According to r²SCAN, ZnB4O7 (Cmcm) (at 600 K) has a frequency at 50% cumulative lattice thermal conductivity of 112 cm⁻¹ and a frequency at 90% cumulative lattice thermal conductivity of 541 cm⁻¹.
According to r²SCAN, Fe3Ge (Pm-3m, #221) (at T = 600 K) has a frequency at 50% cumulative lattice thermal conductivity of 147 cm⁻¹ and a frequency at 90% cumulative lattice thermal conductivity of 225 cm⁻¹.
At the r²SCAN level, high-temperature monoclinic bismuth phosphate (at T = 300 K) shows a frequency at 50% cumulative lattice thermal conductivity of 49 cm⁻¹ and a frequency at 90% cumulative lattice thermal conductivity of 253 cm⁻¹.
At the r2SCAN+U level, La2CoGaO6 (R-3) (at 600 K) shows a frequency at 50% cumulative lattice thermal conductivity of 99 cm⁻¹ and a frequency at 90% cumulative lattice thermal conductivity of 390 cm⁻¹.
At the r2SCAN+rVV10 level, Ba2HfTe2S2 (I4/mmm) (at 300 K) shows a frequency at 50% cumulative lattice thermal conductivity of 44 cm⁻¹ and a frequency at 90% cumulative lattice thermal conductivity of 133 cm⁻¹.
At the r2SCAN+rVV10 level, Cu2BeSiTe4 (I-42m, #121) (at T = 600 K) shows a frequency at 50% cumulative lattice thermal conductivity of 38 cm⁻¹ and a frequency at 90% cumulative lattice thermal conductivity of 81 cm⁻¹.
According to r²SCAN, Rb2CaP2O6 (R-3m, #166) (at T = 300 K) has a frequency at 50% cumulative lattice thermal conductivity of 83 cm⁻¹ and a frequency at 90% cumulative lattice thermal conductivity of 283 cm⁻¹.
At the r²SCAN level, BaYF5 (C2/c, #15) (at T = 300 K) shows a frequency at 50% cumulative lattice thermal conductivity of 54 cm⁻¹ and a frequency at 90% cumulative lattice thermal conductivity of 193 cm⁻¹.